Computed values

We ran r2SCAN+rVV10 on the (001) facet of GdAg12Cd11Ga12AsTe35 (space group Cm) (remark: may be polar) and found that its surface energy is 0.4 J/m². When the (0001) facet of SrCu4As2 (space group R-3m) is calculated with r²SCAN, the surface energy is 1.1 J/m².